Calculations on theta-CuAl2 with v2-sregTM yield a mean density of states in a window of roughly ±0.4 eV centred on EF of 0.339 states/eV per atom.

With PBEsol, we obtain for the neutral Fe vacancy (V_Fe) (site 4 of 4) in Co3Fe13 [P4/mmm] (supercell of 32 atoms) a mean density of states in a window of roughly ±0.4 eV centred on EF of 0.889 states/eV per atom, an electron spin polarization in an energy window around EF of 7.52 %, a total magnetic moment per cell of 69.43 μB and a largest on-site spin moment of 2.534 μB.